Computed values

When ZnMnO(AsO4) (Pnma) is calculated with r²SCAN+U, the μ_Mn is 3.37 μ_B.

When GaCrB2O6 (R-3, No. 148) is calculated with r²SCAN+U, the μ_Cr is 2.48 μ_B.